{"formula": "SrPd(PO4)2", "sg": "C2/c", "xc": "r2SCAN shifted to the HSE06 gap", "refractive index extrapolated to infinite wavelength": 2.01, "clamped-ion dielectric permittivity ε(∞)": 4.06, "real refractive index (589 nm)": 2.13, "Δn(λ → ∞)": 0.117, "birefringence (λ = 589 nm)": 0.168, "Abbe no.": 10}